Computed values

Within r2SCAN meta-GGA, TaNbMoFe [F-43m] is found to have a partial DOS of Ta 5d states at EF per eV and Ta atom of 0.32, a partial DOS of Nb 4d states at EF per eV and Nb atom of 0.35, a partial DOS of Mo 4d states at EF per eV and Mo atom of 0.40 and a partial DOS of Fe 3d states at EF per eV and Fe atom of 0.54.

BaPt2In5 [Immm] was studied in r2SCAN meta-GGA, where its partial DOS of Ba 5d states at EF per eV and Ba atom equals 0.25, its partial DOS of Pt 5d states at EF per eV and Pt atom equals 0.17, its partial DOS of In 5s states at EF per eV and In atom equals 0.042 and its partial DOS of In 5p states at EF per eV and In atom equals 0.24.

Ho3Pt4 [R-3] was studied in r2SCAN meta-GGA, where its partial DOS of Ho 5d states at EF per eV and Ho atom equals 0.37 and its partial DOS of Pt 5d states at EF per eV and Pt atom equals 0.11.

Within r2SCAN meta-GGA, Ti2Ni5Rh [Pbam] is found to have a partial DOS of Ti 3d states at EF per eV and Ti atom of 0.14, a partial DOS of Ni 3d states at EF per eV and Ni atom of 0.64 and a partial DOS of Rh 4d states at EF per eV and Rh atom of 0.45.

Within r2SCAN meta-GGA, CaRh6Sb4 [P-6m2] is found to have a partial DOS of Ca 3d states at EF per eV and Ca atom of 0.20, a partial DOS of Rh 4d states at EF per eV and Rh atom of 0.61, a partial DOS of Sb 5s states at EF per eV and Sb atom of 0.024 and a partial DOS of Sb 5p states at EF per eV and Sb atom of 0.29.

Sc2Zr3Ni4 [P21/c] was studied in r2SCAN meta-GGA, where its partial DOS of Sc 3d states at EF per eV and Sc atom equals 0.76, its partial DOS of Zr 4d states at EF per eV and Zr atom equals 0.94 and its partial DOS of Ni 3d states at EF per eV and Ni atom equals 0.37.

Within r2SCAN meta-GGA, Mo3S3Br [R-3] is found to have a partial DOS of Mo 4d states at EF per eV and Mo atom of 0.99, a partial DOS of S 3p states at EF per eV and S atom of 0.41 and a partial DOS of Br 4p states at EF per eV and Br atom of 0.067.

Within r2SCAN meta-GGA, Y3Ni4 [Cmcm] is found to have a partial DOS of Y 4d states at EF per eV and Y atom of 0.66 and a partial DOS of Ni 3d states at EF per eV and Ni atom of 0.51.

Within r2SCAN meta-GGA, Sc2Pd9Bi [P4/mmm] is found to have a partial DOS of Sc 3d states at EF per eV and Sc atom of 0.19, a partial DOS of Pd 4d states at EF per eV and Pd atom of 0.10, a partial DOS of Bi 6s states at EF per eV and Bi atom of 0.013 and a partial DOS of Bi 6p states at EF per eV and Bi atom of 0.22.

BiZrSi2O8 [I-4m2] was studied in r2SCAN meta-GGA, where its partial DOS of Bi 6s states at EF per eV and Bi atom equals 0.72, its partial DOS of Bi 6p states at EF per eV and Bi atom equals 0.014, its partial DOS of Zr 4d states at EF per eV and Zr atom equals 0.012, its partial DOS of Si 3p states at EF per eV and Si atom equals 0.015 and its partial DOS of O 2p states at EF per eV and O atom equals 0.20.

Within r2SCAN meta-GGA, Mg4Ru5P2 [Pbam] is found to have a partial DOS of Ru 4d states at EF per eV and Ru atom of 0.81 and a partial DOS of P 3p states at EF per eV and P atom of 0.17.

Within r²SCAN+rVV10, Sr2RhBiN [P4/mmm] is found to have a partial DOS of Sr 4d states at EF per eV and Sr atom of 0.22, a partial DOS of Rh 4d states at EF per eV and Rh atom of 0.59, a partial DOS of Bi 6s states at EF per eV and Bi atom of 0.037, a partial DOS of Bi 6p states at EF per eV and Bi atom of 1.01 and a partial DOS of N 2p states at EF per eV and N atom of 0.24.

Within r2SCAN meta-GGA, Ca2Y [Cmcm] is found to have a partial DOS of Ca 3d states at EF per eV and Ca atom of 0.65 and a partial DOS of Y 4d states at EF per eV and Y atom of 1.12.

Co3AlSi5 [C2/c] was studied in r2SCAN meta-GGA, where its partial DOS of Co 3d states at EF per eV and Co atom equals 0.58, its partial DOS of Al 3p states at EF per eV and Al atom equals 0.30 and its partial DOS of Si 3p states at EF per eV and Si atom equals 0.28.

Ni2In9 [P2/m] was studied in r2SCAN meta-GGA, where its partial DOS of Ni 3d states at EF per eV and Ni atom equals 0.43, its partial DOS of In 5s states at EF per eV and In atom equals 0.074 and its partial DOS of In 5p states at EF per eV and In atom equals 0.31.

Within r²SCAN+rVV10, PtTeCl [P42/mmc] is found to have a partial DOS of Pt 5d states at EF per eV and Pt atom of 0.26, a partial DOS of Te 5s states at EF per eV and Te atom of 0.007, a partial DOS of Te 5p states at EF per eV and Te atom of 0.36 and a partial DOS of Cl 3p states at EF per eV and Cl atom of 0.086.

Ni4Pd2Pt3 [C2/m] was studied in r2SCAN meta-GGA, where its partial DOS of Ni 3d states at EF per eV and Ni atom equals 1.44, its partial DOS of Pd 4d states at EF per eV and Pd atom equals 0.65 and its partial DOS of Pt 5d states at EF per eV and Pt atom equals 0.72.

RhCu2Sn4 [R-3m] was studied in r2SCAN meta-GGA, where its partial DOS of Rh 4d states at EF per eV and Rh atom equals 0.49, its partial DOS of Cu 3d states at EF per eV and Cu atom equals 0.12, its partial DOS of Sn 5s states at EF per eV and Sn atom equals 0.074 and its partial DOS of Sn 5p states at EF per eV and Sn atom equals 0.34.

CrNi6Au [P4/mmm] was studied in r2SCAN meta-GGA, where its partial DOS of Cr 3d states at EF per eV and Cr atom equals 1.33, its partial DOS of Ni 3d states at EF per eV and Ni atom equals 0.86 and its partial DOS of Au 5d states at EF per eV and Au atom equals 0.19.

Within r2SCAN meta-GGA, MgSn4 [P21/c] is found to have a partial DOS of Sn 5s states at EF per eV and Sn atom of 0.070 and a partial DOS of Sn 5p states at EF per eV and Sn atom of 0.34.

Ti5Ru6Ga [Immm] was studied in r2SCAN meta-GGA, where its partial DOS of Ti 3d states at EF per eV and Ti atom equals 0.19, its partial DOS of Ru 4d states at EF per eV and Ru atom equals 0.14, its partial DOS of Ga 4s states at EF per eV and Ga atom equals 0.033 and its partial DOS of Ga 4p states at EF per eV and Ga atom equals 0.23.

RuPt [R-3m] was studied in r2SCAN meta-GGA, where its partial DOS of Ru 4d states at EF per eV and Ru atom equals 0.89 and its partial DOS of Pt 5d states at EF per eV and Pt atom equals 0.70.

Within r2SCAN meta-GGA, Sc2ZrRh4Zn [R-3m] is found to have a partial DOS of Sc 3d states at EF per eV and Sc atom of 0.24, a partial DOS of Zr 4d states at EF per eV and Zr atom of 0.33, a partial DOS of Rh 4d states at EF per eV and Rh atom of 0.17 and a partial DOS of Zn 3d states at EF per eV and Zn atom of 0.005.

SrRu2BP [I4mm] was studied in r2SCAN meta-GGA, where its partial DOS of Sr 4d states at EF per eV and Sr atom equals 0.23, its partial DOS of Ru 4d states at EF per eV and Ru atom equals 0.27, its partial DOS of B 2p states at EF per eV and B atom equals 0.097 and its partial DOS of P 3p states at EF per eV and P atom equals 0.12.

ZrTi2Ni [Cmcm] was studied in r2SCAN meta-GGA, where its partial DOS of Zr 4d states at EF per eV and Zr atom equals 0.57, its partial DOS of Ti 3d states at EF per eV and Ti atom equals 0.70 and its partial DOS of Ni 3d states at EF per eV and Ni atom equals 0.24.

Sc3OsAl3Si2 [P-62m] was studied in r2SCAN meta-GGA, where its partial DOS of Sc 3d states at EF per eV and Sc atom equals 0.34, its partial DOS of Os 5d states at EF per eV and Os atom equals 0.21, its partial DOS of Al 3p states at EF per eV and Al atom equals 0.095 and its partial DOS of Si 3p states at EF per eV and Si atom equals 0.095.

YPd3Si [P4mm] was studied in r2SCAN meta-GGA, where its partial DOS of Y 4d states at EF per eV and Y atom equals 0.71, its partial DOS of Pd 4d states at EF per eV and Pd atom equals 0.27 and its partial DOS of Si 3p states at EF per eV and Si atom equals 0.52.

Within r2SCAN meta-GGA, Ti3WIr2 [Cmmm] is found to have a partial DOS of Ti 3d states at EF per eV and Ti atom of 0.27, a partial DOS of W 5d states at EF per eV and W atom of 0.26 and a partial DOS of Ir 5d states at EF per eV and Ir atom of 0.35.

Y4AlSi3 [Pmm2] was studied in r2SCAN meta-GGA, where its partial DOS of Y 4d states at EF per eV and Y atom equals 0.88, its partial DOS of Al 3p states at EF per eV and Al atom equals 0.30 and its partial DOS of Si 3p states at EF per eV and Si atom equals 0.16.

Within r2SCAN meta-GGA, Ba3Pd4P4 [C2/m] is found to have a partial DOS of Ba 5d states at EF per eV and Ba atom of 0.35, a partial DOS of Pd 4d states at EF per eV and Pd atom of 0.44 and a partial DOS of P 3p states at EF per eV and P atom of 0.56.

Within r2SCAN meta-GGA, Mg2CoGa [P63/mmc] is found to have a partial DOS of Co 3d states at EF per eV and Co atom of 1.05, a partial DOS of Ga 4s states at EF per eV and Ga atom of 0.033 and a partial DOS of Ga 4p states at EF per eV and Ga atom of 0.50.

Within r2SCAN meta-GGA, Pt5Sn2 [P4/mmm] is found to have a partial DOS of Pt 5d states at EF per eV and Pt atom of 0.17, a partial DOS of Sn 5s states at EF per eV and Sn atom of 0.017 and a partial DOS of Sn 5p states at EF per eV and Sn atom of 0.14.